With ensemble Monte Carlo (on r²SCAN's valleys corrected by HSE06), we obtain for chalcopyrite MgSnP₂ (bands: hse06, direction: fastest, kelvin: 300, field: 20, length: 50) a maximum drift velocity of electrons of 1.40 10⁷ cm/s, a fall of the electrons' velocity between the field of its maximum and twice that field of 28 %, a drift velocity of electrons at 20 kV/cm of 1.39 10⁷ cm/s and a mean velocity of electrons over their first 50 nm at 20 kV/cm of 1.18 10⁷ cm/s.